compound, symmetry, system, experimental value, theory, remark, result
Fr2KHoCl6, Fm-3m, -, -, r²SCAN+rVV10, 4f levels left out, E_hull 0.0 meV/atom; calculated density 4.22 g/cc; spin-orbit-corrected formation energy per atom -2.528 eV/atom
ScAl(BO3)2, R-3, -, -, r2SCAN, -, average on-site force constant of Sc 229 N/m; average on-site force constant of Al 290 N/m; average on-site force constant of B 630 N/m; average on-site force constant of O 360 N/m
Ru3Ga2B2, Cmmm, uniaxial strain ε = +2.4% along [001], -, r²SCAN+SOC, -, mean density of states in a window of roughly ±0.2 eV centred on E_F 0.501 states/eV per atom
AgMnSe2, Pm, -, -, r2SCAN, -, E_hull 37 meV/atom; atomization energy per atom 3.29 eV/atom; calculated density 6.05 g/cc
RhInGe, P-62m, -, -, r2SCAN, -, volume 17 Å³ per atom
NbV3O10, P-4m2, -, -, "HSE06 with spin-orbit coupling where it matters, averaged at 300 K, over all directions", -, average hole effective mass (HSE06) 2.34 m0
BaY2Mg2C3, P-1, -, -, r2SCAN, -, E_form -0.3 eV/atom
B3N3H3Br3, Pnma, -, -, r²SCAN+rVV10, -, electron m* (∥ c) 0.85 m0; electron effective mass along [100] 1.5 m0; effective electron mass in the b direction 32 m0
Hf2NbIn, P4/mmm, -, -, r2SCAN, -, volume 21 Å³ per atom
Mg2BN2F, R-3m, -, -, r²SCAN+rVV10, -, calculated density 2.27 g/cc; signed distance to the hull of all other phases (positive above) 67 meV/atom; atomization energy per atom 5.18 eV/atom
La6CoRu2, P21/c, -, -, r2SCAN, -, 5d-projected local density of states at the Fermi level per eV per lanthanum atom 0.77; 4f-projected local density of states at the Fermi level per eV per lanthanum atom 0.067; 3d-projected local density of states at the Fermi level per eV per cobalt atom 0.36; 4d-projected local density of states at the Fermi level per eV per ruthenium atom 0.30
NiPtHfO6, P42nm, at T = 300 K, -, r²SCAN+U, -, frequency at 50% cumulative lattice thermal conductivity for 100 nm grains 76 cm-1; frequency at 90% cumulative lattice thermal conductivity for 100 nm grains 191 cm-1
Ag2ZnCd, I-4m2, -, -, PBEsol, -, C44 43.17 GPa; orientationally averaged unscreened plasma frequency 8.281 eV; unscreened plasma energy in the basal plane 8.886 eV; unscreened plasma frequency along c 6.916 eV; ρ_0λ averaged over transport directions 9.994 10⁻¹⁶ Ω m²; ρ_0λ within the basal plane 8.901 10⁻¹⁶ Ω m²
BC8 silicon, -, uniaxial strain ε = +3% along [001], -, GFN1-xTB (tight binding), -, lowest optical phonon frequency at Γ (imaginary shown as negative) 140.3 cm-1
silver niobate, C2/m, -, AgNbO3 (phase not stated): density 6.8 g/cm³ (theoretical (X-ray) density), r2SCAN, -, calculated density 5.80 g/cc; signed distance to the hull of all other phases (positive above) -19 meV/atom; atomization energy per atom 5.66 eV/atom
V3Mn2Rh, P4/mmm, -, -, r²SCAN+SOC, -, magnetocrystalline anisotropy constant -0.49 MJ/m³; magnetocrystalline anisotropy energy -0.050 meV per magnetic atom; spin magnetization 0.11 T
Na5Sm4Si4O16F, I-4, -, -, r2SCAN, signs depend on the cell's orientation, second-order non-linear optical coefficient d31 -0.21 pm/V; second-order non-linear optical coefficient d14 -0.01 pm/V
In2Se2S, I41md, Ho on In's site, -, r²SCAN+rVV10 with HSE06 band edges, -, "E_ZPL (hole capture, initial charge -2) 1.79 eV; E_rel (h⁺ capture at q = -2) 0.64 eV; ⟨ħω⟩ (h⁺ capture, initial q = -2) 14 meV; S (Huang–Rhys, lower bound) for h⁺ capture at q = -2 44.7; classical energy barrier for hole capture by multiphonon emission at charge -2 0.51 eV; emission peak energy for radiative hole capture in charge state -2 1.15 eV"
MgNi2O4, I41/a, -, -, r²SCAN+U shifted to the HSE06 gap, -, calculated offset of the absorption onset above the band gap 0.46 eV; optical absorption edge at 10 μm⁻¹ (direct transitions only) 2.45 eV; α_direct at λ = 589 nm 0.00 per μm; ideal PCE at 0.5 μm absorber thickness (direct transitions only) 11.1 %
Y5AuSn3, P63/mcm, -, -, r2SCAN, -, E_form -0.9 eV/atom
Ti4AlBi2, I4/mcm, -, -, r2SCAN, -, average spin moment m_s per Ti site including the moments it induces 0.96 μB
NiSnSb, Pmn21, -, -, r2SCAN, -, calculated band gap E_g 0.0 eV
La2Sc2Pt2O, I4/mmm, -, -, r2SCAN, -, n(Pt 5d) per atom summed over filled states 8.9; centroid of the occupied Pt 5d PDOS (E_F = 0) -3.59 eV; n(O 2p) per atom summed over filled states 4.9; centroid of the occupied O 2p PDOS (E_F = 0) -5.97 eV
YAB (YAB), -, "(10-11) facet, O termination above O and B, from the bulk band edges", -, HSE06, -, surface electron affinity (EA) 1.2 eV